Simulation summary

According to r2SCAN, Sr2Sn (space group #62) has a volume of the conventional unit cell (12 atoms) of 459.6 Å³ and a volume per atom of 38.30 Å³.
At the r2SCAN+rVV10 level, Pb3CdSe4 (space group #38) shows a volume of the unit cell of 439.7 Å³ and a number of formula units Z of 2.